Calculated properties

Q: What does r²SCAN+rVV10 give for Si0.51Al0.49O1.46N0.2 glass (remark: a learned potential made the glass)?
A: The harmonic heat capacity (500 K) is 0.989 J/(g K) and the harmonic heat capacity (600 K) is 1.05 J/(g K).

Q: What does r²SCAN give for Sr4In3 (R-3, no. 148)?
A: The elastic constant (C11) is 51.8 GPa, the elastic constant (C12) is 18.3 GPa, the elastic constant (C13) is 12.8 GPa, the elastic constant (C33) is 56.0 GPa, the elastic constant (C44) is 15.6 GPa and the elastic constant (C14) is -2.3 GPa.

Q: What does vdW-DF2 give for Cu2Al2SeSTe2 (C2, no. 5)?
A: The hole mass (harmonic mean over directions) is 0.307 m_e, the highest zone-centre vibration of the computed cell is 336.7 cm⁻¹ and the energy of mixing from CuAlSTe and CuAlSeTe in the I212121 structure is -1.399 meV/atom.

Q: What does r²SCAN give for Pr5Sn3 (I4/mcm, no. 140)?
A: The resistivity times mean free path along worst axis is 58.4 ×10⁻¹⁶ Ω m² and the spin polarisation of current is 10 %.